* C40 NbGe2, Nb 3d5/2: HSE06 E_B referred to the Fermi level 202.03 eV